Crystal & Symmetry & System & Theory & Result \\
\hline
SrMgP3O2N5 & P21/c & N on O's site, site 4e at 0.21 0.09 0.13 & r2SCAN with HSE06 band edges & emission linewidth at room temperature for electron capture by the 0 charge state 0.73 eV \\
Nb1 Ru3 & I4/mmm & - & DFT-r2SCAN & number of electrons in occupied 4d states per Nb atom 4.1; centre of gravity of the occupied Nb 4d states with respect to the Fermi energy -2.76 eV; number of electrons in occupied 4d states per Ru atom 7.2; centre of gravity of the occupied Ru 4d states with respect to the Fermi energy -2.67 eV \\
cubic HfO$_{2}$ (111) on Ge (111) & - & - & r2SCAN+rVV10 & work of interfacial separation 0.842 J/m²; shortest interatomic distance across the interface 1.93 Å; interface dipole -0.504 eV \\
Sr3Mn2Sb2Te2 & R-3m & - & r2SCAN+rVV10 & shear modulus 26 GPa; Young's modulus 64 GPa \\
Au1 Ge2 La2 Pd1 & P$\bar{6}$m2 & - & DFT-r2SCAN & ΔE$_{f}$ -0.99 eV/atom \\
ordered Zr$_{0.75}$Ti$_{0.25}$S$_{2}$ & P$\bar{4}$3m & - & DFT-HSE06 & computed direct gap E$_{g}$,dir 1.521 eV \\
Cl6 Mo1 Na1 & R$\bar{3}$ & - & DFT (LDA) & magnetization M 0.13 μ_B/atom \\
Nb1 Se3 Te1 Zr1 & Pm & -1.5% biaxial strain in the (001) plane & r2SCAN+rVV10 & unit-cell parameter a 6.274 Å; unit-cell parameter b 3.614 Å; c lattice constant 12.85 Å; D$_{calc}$ 6.254 g/cc; mean nearest-neighbour (NN) spacing 2.652 Å; d$_{min}$(Te–first shell) 2.806 Å \\
Mn1 Ta5 Ti2 & Pn$\bar{3}$m & double counting: fixed, bands: r2scan, kelvin: 600 & r2SCAN+DMFT at 600 K with a fixed double counting, paramagnetic & DMFT gap in the paramagnetic phase 0.0 eV; DMFT mass renormalization 1.20; Sommerfeld parameter γ per f.u. in dynamical mean-field theory (DMFT) 32.7 mJ/(mol K²); long-lived local magnetic moment (DMFT) 0.89 μ_B; DMFT local moment μ$_{loc}$ (instantaneous) 2.26 μ_B \\
F6 Fe1 Li1 Sr1 & P2$_{1}$/c & - & DFT-HSE06 & magnitude of the largest Fe magnetic moment within atomic spheres 4.09 μ_B; magnitude of the largest F magnetic moment within atomic spheres 0.10 μ_B \\
Ag2 As1 Cu1 Te4 & I$\bar{4}$ & +2% biaxial strain in the (110) plane, other dimensions held & DFT-r2SCAN & wavenumber of the lowest-lying optical phonon at the Brillouin zone centre (negative if imaginary) 28.53 1/cm \\
Mo1 S1 Se1 & P3m1 & - & r2SCAN+D3(BJ) & unit-cell parameter a 3.236 Å; c lattice constant 18.95 Å; D$_{calc}$ 5.999 g/cc; mean nearest-neighbour (NN) spacing 2.458 Å \\
Au3 In8 Sr3 & C2/m & - & DFT-r2SCAN & mean atomic volume 25.5 A^3/atom \\
ψ-Au$_{3}$In$_{2}$ & - & - & DFT-r2SCAN & imaginary part of the interband dielectric function at 3 eV 7.4; imaginary part of the interband dielectric function at 5 eV 3.6 \\
cobalt distannide & I4/mcm & - & DFT-r2SCAN & Co-3d N(E$_{F}$) per eV per Co atom 0.49; Sn-5s N(E$_{F}$) per eV per Sn atom 0.039; Sn-5p N(E$_{F}$) per eV per Sn atom 0.14 \\
H6 N2 Rb1 Se1 & C2/c & - & r2SCAN+rVV10 & avg. Bader charge (Rb) 0.82 e; avg. Bader charge (N) -1.17 e; avg. Bader charge (H) 0.38 e; avg. Bader charge (Se) -0.75 e \\